DFT results

Cr4AuGeC2 in P-6m2
functional: DFT (LDA)
cell volume V: 87.23 Å³
number of formula units Z: 1

hexagonal CeNi₃Zn₂ in P6/mmm
functional: r2SCAN+rVV10
cell volume V (Z = 1): 87.90 Å³

orthorhombic VAsTe in Immm
functional: DFT (r2SCAN)
cell volume V (Z = 4): 239.1 Å³
volume per atom: 19.93 Å³

tetragonal lanthanum oxyiodide in P4/nmm
functional: PET-OMat-S (machine-learned potential)
cell volume V (6 atoms): 170.2 Å³
volume per atom: 28.37 Å³

monoclinic Os₂P₂NCl in Pc
functional: DFT (LDA)
cell volume V: 163.7 Å³
number of formula units Z: 2
volume per atom: 13.64 Å³

RbLu2TaO6 in P21
functional: r2SCAN+rVV10
cell volume V: 263.8 Å³
number of formula units Z: 2
volume per atom: 13.19 Å³

monoclinic lead sesquioxide in P2₁/c
functional: rev-vdW-DF2
cell volume V: 316.4 Å³
number of atoms in the cell: 20
volume per atom: 15.82 Å³

tetragonal ZrIr₂Au in P4/mmm
functional: DFT (r2SCAN)
cell volume V (Z = 1): 64.85 Å³

rhombohedral silver indium telluride in R3m
functional: DFT-PBEsol
cell volume V (hexagonal axes): 397.5 Å³
number of atoms in the cell: 12

monoclinic Ga₂Al₂N₃As in Cm
functional: DFT-PBEsol
cell volume V: 215.4 Å³
number of formula units Z: 2

tetragonal RhAl₄Ge in I4₁/amd
functional: DFT-PBEsol
cell volume V: 417.6 Å³
number of formula units Z: 4
volume per atom: 17.40 Å³

monoclinic RbBSe₃ in P2₁/c
functional: DFT-PBEsol
cell volume V (Z = 4): 526.3 Å³
volume per atom: 26.32 Å³

Co4Pt5Cu in P4/mmm
functional: DFT-PBEsol
cell volume V: 130.2 Å³
number of formula units Z: 1

AlScO3 in P3m1
functional: MACE-MPA-0 (machine-learned potential)
cell volume V: 58.36 Å³
number of formula units Z: 1
volume per atom: 11.67 Å³

Co10Ge3O16 in R-3m
functional: r2SCAN+U
cell volume V (hexagonal axes): 891.8 Å³
number of atoms in the cell: 87

cubic K₂YO₆Cl in Fm-3m
functional: r2SCAN+D3(BJ)-ATM
cell volume V: 477.8 Å³
number of atoms in the cell: 40
volume per atom: 11.95 Å³